{"compound": "Hf4InN3", "space_group": "P63/mmc, #194", "system": "neutral In-on-Hf antisite (In(Hf)) (6-fold site), 48-atom supercell, elemental reference states", "method": "DFT-HSE06", "remark": "doubtful: it includes the strain energy of another functional's geometry", "energy of formation [eV]": 5.39}
{"compound": "SrLaAuIn", "space_group": "F-43m, #216", "method": "DFT-r2SCAN", "ΔEf [eV/atom]": -0.65}
{"compound": "LaHfRh2", "space_group": "P4/mmm, #123", "method": "DFT-r2SCAN", "magnitude of CQ(Hf) [MHz]": 437, "highest-frequency Hf NQR line [MHz]": 93.7, "electric field gradient Vzz at Rh [×10²¹ V/m²]": -0.39, "η of the EFG at Rh": 0.00}
{"compound": "Mg4Pd6SbAs", "space_group": "C2/m", "method": "DFT-PBEsol", "aggregate compressional wave velocity VP [km/s]": 4.498, "transverse elastic wave velocity in the polycrystal [km/s]": 2.057, "θD from the mean sound velocity [K]": 274.7}
{"compound": "YTaB4", "space_group": "P6/mmm, #191", "method": "DFT-r2SCAN", "imaginary dielectric function ε2 (interband only) at 0.5 eV": 24, "imaginary dielectric function ε2 (interband only) at 0.75 eV": 26, "imaginary dielectric function ε2 (interband only) at 1 eV": 29, "imaginary dielectric function ε2 (interband only) at 1.25 eV": 27, "imaginary dielectric function ε2 (interband only) at 1.5 eV": 25, "imaginary dielectric function ε2 (interband only) at 2 eV": 22}
{"compound": "Ni2GaSbO6", "space_group": "R3, #146", "method": "r2SCAN+U", "average phonon frequency of the Ni atoms [cm⁻¹]": 237, "average phonon frequency of the Ga atoms [cm⁻¹]": 220, "average phonon frequency of the Sb atoms [cm⁻¹]": 240, "average phonon frequency of the O atoms [cm⁻¹]": 473}
{"compound": "chenite (Pb4Cu(SO4)2(OH)6)", "method": "DFT-r2SCAN", "Cu spin moment magnitude (with SOC) [Bohr magnetons]": 0.70, "net spin magnetic moment including spin–orbit interaction [μB per formula unit]": 1.00}
{"compound": "CsK6Lu7Hf5O24", "space_group": "P-1, #2", "method": "DFT-r2SCAN", "bulk modulus B [GPa]": 59}
{"compound": "La8SnSb5", "space_group": "I-4, #82", "method": "r2SCAN+rVV10", "La 5d electron count per atom (filled states)": 2.2, "band center ε_5d − EF of occupied La states [eV]": -2.03, "La 4f electron count per atom (filled states)": 0.1, "band center ε_4f − EF of occupied La states [eV]": -1.67, "Sn 5s electron count per atom (filled states)": 1.3, "band center ε_5s − EF of occupied Sn states [eV]": -7.03}
{"compound": "NiMnSe2", "space_group": "P-3m1, #164", "system": "(10-11) face, terminated by half a plane of Ni over Se, from the bulk band edges", "method": "DFT-r2SCAN", "surface EA [eV]": 4.94}
{"compound": "4M-yttrium fluoroselenide", "system": "interstitial H atom (H(i)), under the most favorable growth conditions for the defect", "method": "r2SCAN with HSE06 band edges", "defect formation energy at mid-gap [eV]": 1.85}
{"compound": "Hg2SiSe4", "space_group": "I-4, #82", "method": "DFT-r2SCAN", "ΔEf [eV/atom]": -0.38}
{"compound": "Ni2Ta9S6", "space_group": "P-62m, #189", "method": "DFT-r2SCAN", "D(EF) [per eV per atom]": 0.33}
{"compound": "hexagonal dicobalt germanide", "system": "(10-13) face", "method": "DFT-r2SCAN", "remark": "perhaps lowered by a distortion", "E_surf [J/m2]": 1.47}
{"compound": "GeSi7O16", "space_group": "P3121, #152", "method": "DFT-r2SCAN", "electric field gradient Vzz at Ge [×10²¹ V/m²]": 1.43, "η of the EFG at Ge": 0.66, "magnitude of CQ(Ge) [MHz]": 6.76, "highest-frequency Ge NQR line [MHz]": 1.09}
{"compound": "Ag2HfTeO6", "space_group": "R3, #146", "system": "p-type conduction", "method": "r2SCAN + spin-orbit coupling", "remark": "The undoped crystal's own electrons and holes change the coefficient by 10 μV/K or more up to 10¹⁹ per cm³ at 900 K, and the second set's often at heavier doping and lower temperature too. Those values, of which some even have their sign reversed, hang on the gap, and on giving electrons and holes the same relaxation time. r2SCAN usually makes a gap too narrow. HSE06 gives these bands a gap of 2.31 eV", "thermopower S with 1e+18 carriers/cm³ at 600 K [uV/K]": 832, "thermopower S with 1e+19 carriers/cm³ at 600 K [uV/K]": 634, "thermopower S with 1e+20 carriers/cm³ at 600 K [uV/K]": 435, "thermopower S with 1e+21 carriers/cm³ at 600 K [uV/K]": 236}
{"compound": "Mo2Ag2Cu", "space_group": "I4mm", "system": "at 4 GPa", "method": "v2-sregTM", "density of states within about 0.2 eV of the Fermi energy [states/eV per atom]": 0.670}
{"compound": "Tl5Te2Br", "space_group": "I4/mcm, #140", "method": "r2SCAN+rVV10", "electric field gradient Vzz at Te [×10²¹ V/m²]": 4.88, "η of the EFG at Te": 0.11, "electric field gradient Vzz at Br [×10²¹ V/m²]": 2.83, "η of the EFG at Br": 0.00, "magnitude of CQ(Br) [MHz]": 21.1, "highest-frequency Br NQR line [MHz]": 10.5}
{"compound": "SrRu2C2", "space_group": "Fddd, #70", "method": "DFT-r2SCAN", "unscreened free-electron (Drude) plasma energy [eV]": 2.63, "minimum unscreened ħω_p over polarizations [eV]": 2.00, "lowest plasmon excitation energy [eV]": 14.21, "solar energy absorption of an opaque layer [%]": 52, "T_vis of a 10 nm film [%]": 24, "width of the energy range where the principal components of Re ε differ in sign [eV]": 0.00}
{"compound": "MgCd4Se5", "space_group": "Cm, #8", "system": "(0 1 0) face, 8.6 Å thick film", "method": "vdW-DF3-opt2", "calculated electronic band gap [eV]": 1.47}
{"compound": "Cu3AsS4", "space_group": "I-42m", "method": "DFT-r2SCAN", "pressure coefficient dω/dp of the highest optical phonon [cm-1/GPa]": 7.4, "γi of the highest-frequency mode": 1.83, "minimum mode Grüneisen parameter for frequencies at or above 50 cm-1": -0.7, "modulus of volume elasticity [GPa]": 82}
{"compound": "La5Ge2C2", "space_group": "Pbam, #55", "method": "DFT-r2SCAN", "nearest-neighbour spacing d(C–C) [Å]": 1.38, "nearest-neighbour bond length d(La–C) [Å]": 2.42, "nearest-neighbour bond length d(La–Ge) [Å]": 3.13}
{"compound": "HfTaMoO6", "space_group": "P-31c, #163", "method": "r2SCAN+U", "average self-force constant of Hf [N/m]": 369, "average self-force constant of Ta [N/m]": 488, "average self-force constant of Mo [N/m]": 283, "average self-force constant of O [N/m]": 222}
{"compound": "c-indium(III) oxide", "system": "C–vacancy complex (C(O)–V(O))", "method": "DFT-r2SCAN", "remark": "the host may rearrange around C_O–v_O(+4)", "(4+/0) CTL above the VBM [eV]": 1.35}